| compound | symmetry | case | functional | result |
|---|---|---|---|---|
| trirutile Ta2ZnO6 | - | N_O center, 4f site at (0.31, 0.31, 0) | r2SCAN with HSE06 band edges | unpaired-electron count n_unp at a net charge of +1 2; unpaired-electron count n_unp at a net charge of 0 1; unpaired-electron count n_unp at a net charge of -1 0.00 |
| BeN6O14 | Fdd2 | - | r2SCAN+rVV10 shifted to the HSE06 gap | long-wavelength limit of the optical refractive index n_∞ 1.78; electronic contribution to the dielectric constant 3.19; refractive index at 589 nm 1.86; optical birefringence (λ → ∞) 0.064; Δn at 589 nm 0.076; V-number 12 |